Within r2SCAN+rVV10, rhombohedral MoSi2N4 (R3m) is found to have an energy above the convex hull of competing phases of -58 meV/atom and an E_coh per atom of 6.12 eV atom⁻¹.

Within r2SCANh, orthorhombic Ti11Zr4PdPb16O48 (Fmm2) (remark: with spin-orbit coupling) is found to have an energy above the convex hull of competing phases of 39 meV/atom.

triclinic SnCu3BiS4 (P1) was studied in r2SCAN+rVV10, where its energy above the convex hull of competing phases equals 38 meV/atom and its E_coh per atom equals 3.76 eV atom⁻¹.